Calculated properties

L12 PdCu3 [Pm-3m], Cr substituting for Cu, 1 in 24; PET-OMat-S (machine-learned potential); substitutional energy 0.65 eV
trigonal Y3PdAg2 [P-3m1], point defect Pt_Pd, site fraction 1/6; DFT (LDA) (remark: doubtful: it includes the strain energy of another functional's geometry); substitutional energy -0.82 eV
orthorhombic WTiMo2S8 [Pmm2], point defect Re_Mo (site 2 of 2), site fraction 1/4; MS0 (remark: doubtful: it includes the strain energy of another functional's geometry); substitutional energy 0.41 eV
theta-manganese mononitride, point defect Sb_Mn, site fraction 1/16; DFT-r2SCAN (remark: doubtful); substitutional energy 3.90 eV
Cs3PtH5 [P4/mbm], K substituting for Cs (14-fold site), 1 in 12; PET-OMat-S (machine-learned potential); substitutional energy 0.23 eV
CrPt6Au [P4/mmm], Zn substituting for Pt (next to 4 Au and 8 Pt), 1 in 24; DFT-r2SCAN; substitutional energy -1.04 eV
rhombohedral antimony [R-3m], point defect Zr_Sb, site fraction 1/54; PET-OMat-S (machine-learned potential); substitutional energy 0.37 eV
rhombohedral Ca3Ta3WN8 [R-3m], point defect O_N (6-fold site), site fraction 1/16; DFT-r2SCAN; substitutional energy -1.86 eV
TiVWMn [F-43m], Cr substituting for Mn, 1 in 8; PET-OMat-S (machine-learned potential); substitutional energy 0.41 eV
Cs2Ba3Cu2Sb2S10 [P-1], P substituting for S (site 1 of 5), 1 in 20; DFT-r2SCAN; substitutional energy 1.74 eV
Cu2HgSiS4 [Pmn21], Fe substituting for Cu, 1 in 8; DFT-PBEsol; substitutional energy 1.01 eV
wurtzite indium(III) nitride [P63mc], point defect Hf_In, site fraction 1/18; PET-OMat-S (machine-learned potential); substitutional energy -3.67 eV